{"compound": "C8H5F", "space_group": "P21/c, monoclinic", "method": "HSE06 hybrid DFT", "calculated E_g [eV]": 4.51}
{"compound": "Sr3NF3", "space_group": "Pm-3m, cubic", "system": "absolute temperature 300 K", "method": "r2SCAN meta-GGA", "median phonon mean free path for heat conduction [nm]": 24, "thermal-conductivity-weighted median phonon group velocity [km s⁻¹]": 2.7, "median relaxation time τ of the heat carriers [ps]": 8.9}